Calculated properties

formula  space group  system  theory  result
Sc2Si4O11  P-1, triclinic  uniaxial [100] strain of -0.8%  r2SCAN+D3(BJ)  ΔE vs. the undeformed cell 0.446 meV atom⁻¹; σ_uniaxial (tensile > 0) -1.072 GPa
PtO2 (platinum dioxide)  Pa-3, cubic  biaxially strained by +1.2% in the (111) plane  mBEEF  ΔE vs. the undeformed cell 4.540 meV atom⁻¹; mean in-plane stress σ∥ (positive = tensile) 6.693 GPa
InAl3P4  P3m1, trigonal  +2.25% shear deformation between [0001] and [1-100]  PET-MAD-S 1.6 (machine-learned potential)  ΔE vs. the undeformed cell 1.255 meV atom⁻¹; σ_shear 0.797 GPa
SrCaMg2Zn2Ge4  C222, orthorhombic  [001] axis strained by +2%, remaining dimensions unchanged  DFT-PBEsol  ΔE vs. the undeformed cell 1.887 meV atom⁻¹; σ_uniaxial (tensile > 0) 1.616 GPa
pyrite-type tin dioxide  Pa-3, cubic  +3.38% shear deformation between [110] and [001]  MACE-MPA-0 (machine-learned potential)  ΔE vs. the undeformed cell 4.005 meV atom⁻¹; σ_shear 3.301 GPa
GaAlSeS  P3m1, trigonal  biaxially strained by -2% in the (0001) plane  rev-vdW-DF2  ΔE vs. the undeformed cell 7.465 meV atom⁻¹; mean in-plane stress σ∥ (positive = tensile) -2.530 GPa
SrSeO4 (strontium selenate)  I41/a, tetragonal  biaxially strained by -1.5% in the (001) plane  DFT (LDA)  ΔE vs. the undeformed cell 3.607 meV atom⁻¹; mean in-plane stress σ∥ (positive = tensile) -2.636 GPa
chalcopyrite AgAlS2  I-42d  +2.4% biaxial strain in the (001) plane, other dimensions held  DFT-r2SCAN  ΔE vs. the undeformed cell 10.76 meV atom⁻¹; mean in-plane stress σ∥ (positive = tensile) 3.270 GPa
Cd4Zn2S3Te3  Cm, monoclinic  ε_biax = +1% in the (001) plane, all other strains zero  DFT-PBEsol  ΔE vs. the undeformed cell 1.779 meV atom⁻¹; mean in-plane stress σ∥ (positive = tensile) 1.196 GPa
Ti2NiAu  P4mm  +1.2% biaxial strain in the (100) plane  MACE-MPA-0 (machine-learned potential)  ΔE vs. the undeformed cell 2.199 meV atom⁻¹; mean in-plane stress σ∥ (positive = tensile) 1.908 GPa
Li2TaBiO6  R3, rhombohedral  ε_biax = +1.5% in the (0001) plane, all other strains zero  MS1  ΔE vs. the undeformed cell 3.366 meV atom⁻¹; mean in-plane stress σ∥ (positive = tensile) 3.842 GPa
Cu2HgSiSe4  I-42m, tetragonal  biaxially strained by -3% in the (001) plane  PBEsol+D3(BJ)  ΔE vs. the undeformed cell 9.000 meV atom⁻¹; mean in-plane stress σ∥ (positive = tensile) -2.272 GPa
r-boron nitride  -  uniaxial [11-20] strain of -1%  rev-vdW-DF2  ΔE vs. the undeformed cell 2.405 meV atom⁻¹; σ_uniaxial (tensile > 0) -8.569 GPa
K5PdAgO2  P4/mmm, tetragonal  uniaxial [001] strain of -1%  MACE-MPA-0 (machine-learned potential)  ΔE vs. the undeformed cell 0.443 meV atom⁻¹; σ_uniaxial (tensile > 0) -0.488 GPa
FrCdCl3  Pm-3m, cubic  +1.5% shear deformation between [110] and [001]  DFT-r2SCAN  ΔE vs. the undeformed cell 0.335 meV atom⁻¹; σ_shear 0.243 GPa
YRuPO  P4/nmm, tetragonal  ε_biax = +1% in the (001) plane, all other strains zero  SevenNet-0 (machine-learned potential)  ΔE vs. the undeformed cell 3.891 meV atom⁻¹; mean in-plane stress σ∥ (positive = tensile) 3.873 GPa
orthorhombic tridymite (silica)  C2221, orthorhombic  uniaxial [001] strain of -2%  non-SCC DFTB (tight binding)  ΔE vs. the undeformed cell 0.712 meV atom⁻¹; σ_uniaxial (tensile > 0) -0.884 GPa
33R-SiC  R3m  +1% biaxial strain in the (11-20) plane  DFT-PBEsol  ΔE vs. the undeformed cell 3.493 meV atom⁻¹; mean in-plane stress σ∥ (positive = tensile) 5.345 GPa
ilmenite-type zinc metatitanate  -  uniaxial [0001] strain of -1%  rigid-ion Morse (force field)  ΔE vs. the undeformed cell 0.816 meV atom⁻¹; σ_uniaxial (tensile > 0) -2.564 GPa
Mg2AgAlTe4  I-42m, tetragonal  biaxially strained by -1% in the (100) plane  PET-OMAD-S (machine-learned potential)  ΔE vs. the undeformed cell 0.801 meV atom⁻¹; mean in-plane stress σ∥ (positive = tensile) -0.421 GPa
Cd2Hg2ZnS5  R3m, rhombohedral  biaxially strained by +1.5% in the (0001) plane  PET-OMAD-S (machine-learned potential)  ΔE vs. the undeformed cell 3.223 meV atom⁻¹; mean in-plane stress σ∥ (positive = tensile) 1.410 GPa
Zn6S3Se2Te  R3m  +1.5% shear strain between [0001] and [1-100]  DFT-PBEsol  ΔE vs. the undeformed cell 0.383 meV atom⁻¹; σ_shear 0.376 GPa
RbK2LaCl6  R3, rhombohedral  [0001] axis strained by +4.5%, remaining dimensions unchanged  DFT-r2SCAN  ΔE vs. the undeformed cell 3.636 meV atom⁻¹; σ_uniaxial (tensile > 0) 0.711 GPa
Au2BrI  P-421m  +1% uniaxial strain along [110]  PET-MAD-S 1.6+D3(BJ) (machine-learned potential)  ΔE vs. the undeformed cell 0.121 meV atom⁻¹; σ_uniaxial (tensile > 0) 0.137 GPa